Zr2Co3Sn2 (space group #160) by r2SCAN -> largest spin moment within a sphere 1.46 μB
AuCm3O6 (space group #2) by r2SCAN -> largest spin moment within a sphere 6.42 μB
ThFe2SiC (space group #63) by r2SCAN -> largest spin moment within a sphere 2.26 μB, best other order less best altermagnet -168 meV per magnetic atom
La2CoSi (space group #38) by r2SCAN -> largest spin moment within a sphere 1.28 μB
CrVO5 (space group #62) by r2SCAN+U -> largest spin moment within a sphere 0.65 μB, best other order less best altermagnet -7.7 meV per magnetic atom
Nb2CoRh (space group #123) by r2SCAN -> largest spin moment within a sphere 1.44 μB
epsilon-iron monosilicide (space group #198) by r2SCAN -> largest spin moment within a sphere 1.50 μB, best other order less best altermagnet -5.7 meV per magnetic atom
FrCmTe4 (space group P4/nbm) by r2SCAN+rVV10 -> largest spin moment within a sphere 6.90 μB
BaCoPdSb2 (space group #129) by r2SCAN -> largest spin moment within a sphere 1.83 μB
Sr3MnSn2O9 (space group P-3m1) by r2SCAN+U -> largest spin moment within a sphere 2.60 μB
SrFeGe2 (space group P21/m) by r2SCAN -> largest spin moment within a sphere 2.65 μB
Rb2BaFeO4 (space group #82) by r2SCAN+U -> largest spin moment within a sphere 3.07 μB
AgZnCo2F8 (space group #65) by r2SCAN+U -> largest spin moment within a sphere 2.64 μB
NaScNp2O8 (space group #65) by r2SCAN+U -> largest spin moment within a sphere 0.96 μB
Mn2Pd4Pt3 (space group #12) by r2SCAN -> largest spin moment within a sphere 4.13 μB
TcBr3Cl (space group #9) by r2SCAN+rVV10 -> largest spin moment within a sphere 1.86 μB, best other order less best altermagnet -13 meV per magnetic atom